orthorhombic Cs2Li14Pb3O14 (#71) by DFT (r2SCAN) → RMS atomic displacement (Cs, a axis, 298 K) 0.101 angstrom, b-axis RMS displacement of Cs at 298 K 0.131 angstrom, Cs c-axis RMS displacement at 298 K 0.106 angstrom, RMS atomic displacement (Li, a axis, 298 K) 0.101 angstrom, b-axis RMS displacement of Li at 298 K 0.116 angstrom, Li c-axis RMS displacement at 298 K 0.111 angstrom
tetragonal Ca3MgTe4 (#123) by r2SCAN+rVV10 → Ca c-axis RMS displacement at 298 K 0.111 angstrom, r.m.s. amplitude of thermal vibration of Ca transverse to the c-axis at T = 298 K 0.107 angstrom, Mg c-axis RMS displacement at 298 K 0.125 angstrom, r.m.s. amplitude of thermal vibration of Mg transverse to the c-axis at T = 298 K 0.247 angstrom, Te c-axis RMS displacement at 298 K 0.103 angstrom, r.m.s. amplitude of thermal vibration of Te transverse to the c-axis at T = 298 K 0.108 angstrom
orthorhombic Ba2InGaO5 (#74) by DFT (r2SCAN) → RMS atomic displacement (Ga, a axis, 298 K) 0.067 angstrom, b-axis RMS displacement of Ga at 298 K 0.067 angstrom, Ga c-axis RMS displacement at 298 K 0.070 angstrom, RMS atomic displacement (O, a axis, 298 K) 0.112 angstrom, b-axis RMS displacement of O at 298 K 0.100 angstrom, O c-axis RMS displacement at 298 K 0.104 angstrom
orthorhombic Sc3Ni4Si4 (#71) by DFT (r2SCAN) → RMS atomic displacement (Sc, a axis, 298 K) 0.070 angstrom, b-axis RMS displacement of Sc at 298 K 0.078 angstrom, Sc c-axis RMS displacement at 298 K 0.066 angstrom, RMS atomic displacement (Ni, a axis, 298 K) 0.072 angstrom, b-axis RMS displacement of Ni at 298 K 0.063 angstrom, Ni c-axis RMS displacement at 298 K 0.072 angstrom
orthorhombic TiSe (#62) by DFT (r2SCAN) → RMS atomic displacement (Ti, a axis, 298 K) 0.067 angstrom, b-axis RMS displacement of Ti at 298 K 0.081 angstrom, Ti c-axis RMS displacement at 298 K 0.074 angstrom, RMS atomic displacement (Se, a axis, 298 K) 0.072 angstrom, b-axis RMS displacement of Se at 298 K 0.067 angstrom, Se c-axis RMS displacement at 298 K 0.072 angstrom
NiPt2Se6 (C2/m) by r2SCAN+rVV10 → RMS atomic displacement (Se, a axis, 298 K) 0.099 angstrom, b-axis RMS displacement of Se at 298 K 0.086 angstrom, Se c-axis RMS displacement at 298 K 0.094 angstrom
tetragonal LiCu2AsS4 (#121) by DFT (r2SCAN) → Li c-axis RMS displacement at 298 K 0.158 angstrom, r.m.s. amplitude of thermal vibration of Li transverse to the c-axis at T = 298 K 0.141 angstrom, Cu c-axis RMS displacement at 298 K 0.125 angstrom, r.m.s. amplitude of thermal vibration of Cu transverse to the c-axis at T = 298 K 0.127 angstrom, As c-axis RMS displacement at 298 K 0.084 angstrom, r.m.s. amplitude of thermal vibration of As transverse to the c-axis at T = 298 K 0.090 angstrom
orthorhombic CsIO3 (#31) by DFT (r2SCAN) → RMS atomic displacement (Cs, a axis, 298 K) 0.137 angstrom, b-axis RMS displacement of Cs at 298 K 0.139 angstrom, Cs c-axis RMS displacement at 298 K 0.138 angstrom, RMS atomic displacement (I, a axis, 298 K) 0.111 angstrom, b-axis RMS displacement of I at 298 K 0.110 angstrom, I c-axis RMS displacement at 298 K 0.106 angstrom